RbZn2Cl5 [P31m] by r2SCAN+rVV10 → highest piezoelectric coupling k² for thickness-longitudinal vibration 11.6 %, maximum longitudinal piezoelectric coefficient d$_{33}$ 17.1 pC/N, maximum longitudinal piezoelectric stress coefficient 0.37 C/m2, maximum effective transverse piezoelectric coefficient e$_{31}$,f 0.13 C/m2, largest g$_{33}$ over all crystal orientations 334.0 mV m/N, maximum piezoelectric energy-harvesting FOM (e$_{31}$,f)²/(ε_0ε_r) 0.2 GPa
Na$_{6}$CdTe$_{4}$ [P6$_{3}$mc] by r2SCAN+rVV10 → highest piezoelectric coupling k² for thickness-longitudinal vibration 4.9 %, maximum longitudinal piezoelectric coefficient d$_{33}$ 21.9 pC/N, maximum longitudinal piezoelectric stress coefficient 0.34 C/m2, maximum effective transverse piezoelectric coefficient e$_{31}$,f 0.33 C/m2, largest g$_{33}$ over all crystal orientations 218.7 mV m/N, maximum piezoelectric energy-harvesting FOM (e$_{31}$,f)²/(ε_0ε_r) 1.1 GPa
Ga2Se2S [Imm2] by r2SCAN+rVV10 → highest piezoelectric coupling k² for thickness-longitudinal vibration 0.9 %, maximum longitudinal piezoelectric coefficient d$_{33}$ 4.1 pC/N, maximum longitudinal piezoelectric stress coefficient 0.25 C/m2, largest g$_{33}$ over all crystal orientations 51.6 mV m/N, hydrostatic piezoelectric charge coefficient 1.8 pC/N, max. piezoelectric shear coefficient d$_{shear}$ 10.0 pC/N
RbVB$_{2}$O$_{6}$ [Cc] by r2SCAN meta-GGA → highest piezoelectric coupling k² for thickness-longitudinal vibration 7.3 %, maximum longitudinal piezoelectric coefficient d$_{33}$ 19.2 pC/N, maximum longitudinal piezoelectric stress coefficient 0.51 C/m2, maximum effective transverse piezoelectric coefficient e$_{31}$,f 0.39 C/m2, largest g$_{33}$ over all crystal orientations 357.0 mV m/N, maximum piezoelectric energy-harvesting FOM (e$_{31}$,f)²/(ε_0ε_r) 3.1 GPa